| Compound | Space group | Method | Cp at 300 K (MLIP) [J/(mol K)] |
|---|---|---|---|
| LaPdGe | Imm2 | a learned potential, quasi-harmonic to first order, at constant pressure, on a structure that the potential relaxed and DFT didn't | 74.1 |
| Cu2P | Fm-3m | a learned potential, quasi-harmonic to first order, at constant pressure, on a structure that the potential relaxed and DFT didn't | 71.4 |
| skutterudite LaOs4P12 | - | a learned potential, quasi-harmonic to first order, at constant pressure, on a structure that the potential relaxed and DFT didn't | 359 |
| Ni5Ga3 | Cmmm | a learned potential, quasi-harmonic to first order, at constant pressure, on a structure that the potential relaxed and DFT didn't | 191.2 |
| LiCa2Al3 | P63/mmc | PET-OMat, quasi-harmonic to first order, at constant pressure (on a structure that the potential relaxed and DFT didn't) | 145.2 |
| Ba4Au3 | I-43d | a learned potential, quasi-harmonic to first order, at constant pressure, on a structure that the potential relaxed and DFT didn't | 177.1 |
| Cr2Fe3B4 | Immm | a learned potential, quasi-harmonic to first order, at constant pressure, on a structure that the potential relaxed and DFT didn't | 163.8 |
| ZnFe2Te4O12 | I-42d | a learned potential, quasi-harmonic to first order, at constant pressure, on a structure that the potential relaxed and DFT didn't | 365 |